DFT results

SrCa2Ga (Cmcm) was studied in r2SCAN meta-GGA, where its local magnetic moment on Sr equals 0.08 Bohr magnetons and its local magnetic moment on Ca equals 0.07 Bohr magnetons.
Within r²SCAN+U, monoclinic Cs2RbNpCl6 (P21/c) is found to have a local magnetic moment on Np of 3.70 Bohr magnetons.
Y3Co6Al2 (Im-3m) was studied in r2SCAN meta-GGA, where its local magnetic moment on Y equals -0.13 Bohr magnetons, its local magnetic moment on Co equals 1.41 Bohr magnetons and its local magnetic moment on Al equals -0.07 Bohr magnetons.
cubic Zr3Al (Pm-3n) was studied in r2SCAN meta-GGA, where its local magnetic moment on Zr equals 0.06 Bohr magnetons.
Within r²SCAN+rVV10, orthorhombic Ba2GeN (Pnma) is found to have a local magnetic moment on N of 0.07 Bohr magnetons.
CuMg14MnO16 (Pmmm) was studied in r²SCAN+U, where its local magnetic moment on Cu equals -0.47 Bohr magnetons and its local magnetic moment on Mn equals 3.95 Bohr magnetons.
Within r2SCAN meta-GGA, rhombohedral Ti2V11 (R-3m) is found to have a local magnetic moment on Ti of -0.60 Bohr magnetons.
Within r2SCAN meta-GGA, rhombohedral Hf4Co3Rh (R-3m) is found to have a local magnetic moment on Rh of 0.33 Bohr magnetons.
cubic MgTaCo4 (F-43m) was studied in r2SCAN meta-GGA, where its local magnetic moment on Mg equals -0.05 Bohr magnetons, its local magnetic moment on Ta equals -0.41 Bohr magnetons and its local magnetic moment on Co equals 1.54 Bohr magnetons.
trigonal KTlReF6 (P-31c) was studied in r2SCAN meta-GGA, where its local magnetic moment on Re equals 1.48 Bohr magnetons and its local magnetic moment on F equals 0.07 Bohr magnetons.
cubic Cs2KPuBr6 (Fm-3m) was studied in r²SCAN+rVV10, where its local magnetic moment on Pu equals 4.77 Bohr magnetons.
Within r2SCAN meta-GGA, monoclinic Li2CuRhO4 (P2/m) is found to have a local magnetic moment on Cu of 0.45 Bohr magnetons and a local magnetic moment on Rh of -0.41 Bohr magnetons.
Within r²SCAN+U+rVV10, monoclinic VO(H2PO2)2·H2O (C2/c) is found to have a local magnetic moment on V of 0.73 Bohr magnetons.
Within r2SCAN meta-GGA, triclinic Na6IrO6(O2) (P-1) is found to have a local magnetic moment on Ir of 0.77 Bohr magnetons.
orthorhombic Cu2OF2 (Ibam) was studied in r2SCAN meta-GGA, where its local magnetic moment on Cu equals 0.66 Bohr magnetons, its local magnetic moment on O equals 0.48 Bohr magnetons and its local magnetic moment on F equals 0.06 Bohr magnetons.
cubic Na4TlCu3F12 (Im-3) was studied in r²SCAN+U, where its local magnetic moment on Cu equals 0.60 Bohr magnetons.
Within r²SCAN+U+rVV10, triclinic MgMn5FeO12 (P1) is found to have a local magnetic moment on Fe of -3.94 Bohr magnetons.
Within r2SCAN meta-GGA, cubic V2IrAl (F-43m) is found to have a local magnetic moment on Ir of 0.22 Bohr magnetons and a local magnetic moment on Al of 0.03 Bohr magnetons.
Within r2SCAN meta-GGA, tetragonal Ta3WRu2 (P4/mmm) is found to have a local magnetic moment on Ru of 0.19 Bohr magnetons.
Within r²SCAN+rVV10, C6H12CuN2O8 (Fdd2) is found to have a local magnetic moment on Cu of 0.70 Bohr magnetons.
Ca4GaN (Cmcm) was studied in r²SCAN+rVV10, where its local magnetic moment on Ga equals -0.12 Bohr magnetons.
monoclinic RbK2NpCl6 (P21/c) was studied in r²SCAN+U, where its local magnetic moment on Np equals 3.70 Bohr magnetons.
tetragonal Ba9In4H (I4/m) was studied in r2SCAN meta-GGA, where its local magnetic moment on In equals 0.06 Bohr magnetons.
Within r2SCAN meta-GGA, FeCo4Ga (C2/m) is found to have a local magnetic moment on Fe of 3.01 Bohr magnetons and a local magnetic moment on Ga of -0.06 Bohr magnetons.
Within r²SCAN+U+rVV10, monoclinic Cu2MnBr6 (C2/c) is found to have a local magnetic moment on Cu of -0.42 Bohr magnetons and a local magnetic moment on Mn of 4.48 Bohr magnetons.
CuCoFeF6 (P42nm) was studied in r²SCAN+U, where its local magnetic moment on Cu equals 0.69 Bohr magnetons, its local magnetic moment on Co equals -2.60 Bohr magnetons and its local magnetic moment on Fe equals 3.55 Bohr magnetons.
monoclinic TlAgMnBr5 (C2/c) was studied in r²SCAN+U+rVV10, where its local magnetic moment on Ag equals -0.16 Bohr magnetons and its local magnetic moment on Mn equals 4.31 Bohr magnetons.
monoclinic CuPuBr5 (C2/c) was studied in r²SCAN+U+rVV10, where its local magnetic moment on Cu equals -0.09 Bohr magnetons and its local magnetic moment on Pu equals 4.16 Bohr magnetons.
Within r2SCAN meta-GGA, monoclinic FeNi8Pd3 (Pm) is found to have a local magnetic moment on Fe of 3.22 Bohr magnetons.
Within r2SCAN meta-GGA, rhombohedral Ti2FeIrSb2 (R3m) is found to have a local magnetic moment on Fe of 1.90 Bohr magnetons.
Mg3CoNi2 (Fd-3m) was studied in r2SCAN meta-GGA, where its local magnetic moment on Co equals 1.84 Bohr magnetons.
orthorhombic TlCuNpS3 (Cmcm) was studied in r2SCAN meta-GGA, where its local magnetic moment on Cu equals -0.06 Bohr magnetons and its local magnetic moment on Np equals 2.98 Bohr magnetons.